Simulation summary

| Formula | Symmetry | Theory | C33 [GPa] | C44 [GPa] | Poisson's ratio νH in the Hill approximation | Longitudinal sound velocity vl (polycrystalline) [km s⁻¹] | Isotropic aggregate VS [km s⁻¹] | θD^el [K] |
|---|---|---|---|---|---|---|---|---|
| SrNbB₄ | P6/mmm | PBEsol | 355.6 | 152.6 | 0.139 | 8.547 | 5.533 | 813.4 |
| Ba2Sc2P2C | I4/mmm | PBEsol | 57.51 | 16.93 | 0.211 | 4.593 | 2.778 | 321.4 |